First-principles data

Q: What does r2SCAN meta-GGA give for Na4Cu4Se3S in P4mm?
A: The unit-cell volume (12 atoms) is 218.5 Å³.

Task: estimate the r2SCAN meta-GGA result for La₈SeO₃ in #8.
Answer: conventional cell volume 674.4 Å³ and number of atoms in the cell 24

Q: What does HSEsol give for Mg₆Cd₆Sn₁₂P₂₃H in #1?
A: The unit cell volume is 1174 Å³ and the number of atoms in the cell is 48.

Q: What does r2SCAN meta-GGA give for YCu₂Sn₂ in #11?
A: The unit cell volume is 202.2 Å³ and the number of atoms in the cell is 10.

Q: What does r2SCAN meta-GGA give for TiNb in #221?
A: The volume of the unit cell is 34.89 Å³ and the number of formula units Z is 1.

Task: estimate the PET-OMat-S (machine-learned potential) result for B1 ZrN.
Answer: volume of the unit cell 97.08 Å³ and number of atoms in the cell 8

Task: estimate the r2SCAN meta-GGA result for SrHOI in #12.
Answer: conventional cell volume (Z = 4) 384.0 Å³

Task: estimate the r2SCAN meta-GGA result for NaTlBi₂Se₄ in #166.
Answer: volume of the conventional unit cell (hexagonal axes, Z = 3) 685.2 Å³

Task: estimate the r2SCAN+SOC result for Rb₂SnZn₂Te₄ in #12.
Answer: unit cell volume (18 atoms) 622.0 Å³

Task: estimate the GGA-PBEsol result for Zr₃NbO₈ in #25.
Answer: unit cell volume (12 atoms) 130.9 Å³ and volume per atom 10.91 Å³

Q: What does rev-vdW-DF2 give for Ac₂SiI₂ in #164?
A: The unit cell volume is 203.8 Å³ and the number of atoms in the cell is 5.

Task: estimate the HSE06 hybrid DFT result for Pb5SnS5Se in Pm.
Answer: cell volume 322.2 Å³ and number of atoms in the cell 12

Task: estimate the PBEsol+D3(BJ) result for SrMg2Sb2 in P-3m1.
Answer: cell volume V (Z = 1) 143.0 Å³ and volume per atom 28.60 Å³

Q: What does r2SCAN meta-GGA give for GaMo₄Se₄S₄ in #216?
A: The cell volume (Z = 4) is 1034 Å³ and the volume per atom is 19.89 Å³.

Task: estimate the r2SCAN meta-GGA result for BaZnClF₃ in #36.
Answer: conventional cell volume 409.4 Å³ and number of formula units Z 4

Q: What does r2SCAN meta-GGA give for SrRhAs₂ in #63?
A: The unit-cell volume (16 atoms) is 341.1 Å³.

Q: What does DFT-LDA give for CsNa₂Bi in #166 (remark: doubtful: it relaxed to a cell whose proportions differ from the given one's by over 8%)?
A: The conventional cell volume (hexagonal axes) is 418.2 Å³, the number of atoms in the cell is 12 and the volume per atom is 34.85 Å³.

Task: estimate the PET-OMAD-S (machine-learned potential) result for InAl₃N₂P₂ in #35.
Answer: cell volume V 255.5 Å³ and number of formula units Z 2

Q: What does MACE-MPA-0 (machine-learned potential) give for AlSbO₂ in #12?
A: The volume of the unit cell is 103.5 Å³ and the number of formula units Z is 2.

Q: What does PET-MAD-S 1.6 (machine-learned potential) give for zinc-blende ZnS in F-43m?
A: The cell volume (8 atoms) is 156.7 Å³.

Q: What does DFT-LDA give for ScHO2 in Cmc21?
A: The cell volume is 157.7 Å³, the number of atoms in the cell is 16 and the volume per atom is 9.859 Å³.

Q: What does r2SCAN+SOC give for AlGa in #8?
A: The unit cell volume is 530.5 Å³ and the number of formula units Z is 12.

Q: What does DFT-LDA give for CaAgAs in #189?
A: The cell volume V (Z = 3) is 180.1 Å³ and the volume per atom is 20.02 Å³.

Q: What does PET-MAD-S 1.6 (machine-learned potential) give for Ba₄P₂FCl in #12?
A: The unit cell volume (Z = 2) is 525.7 Å³.